With r²SCAN, we obtain for Rb(H2SO4)(HSO4) [P2_1/c] a compression modulus of 16 GPa.
Calculations on (C6H4O2)(C6I2F4) [P-1] with r2SCAN+rVV10 yield a compression modulus of 12 GPa.
With r²SCAN, we obtain for LaZrTaN3 [P2_1/m] a compression modulus of 224 GPa.
With r2SCAN+rVV10, we obtain for Ta2Se [P4/nmm] a compression modulus of 87 GPa.